Computed values

Compound & Symmetry & Theory & Result \\
\hline
La$_{3}$Cu$_{4}$Ga$_{4}$ & Immm & DFT (r2SCAN) & number of electrons in occupied 5d states per La atom 2.1; occupied La 5d band centre relative to E$_{F}$ -2.07 eV; number of electrons in occupied 4f states per La atom 0.1; occupied La 4f band centre relative to E$_{F}$ -1.51 eV; number of electrons in occupied 3d states per Cu atom 9.7; occupied Cu 3d band centre relative to E$_{F}$ -3.12 eV \\
Zr$_{8}$C$_{4}$O$_{3}$ & C2/m & DFT (r2SCAN) & density ρ 6.80 g/cm^3; E$_{hull}$ (compound itself excluded from the hull) 50 meV per atom; cohesive energy per atom 7.35 eV atom⁻¹; density of states at the Fermi energy 0.34 per eV per atom \\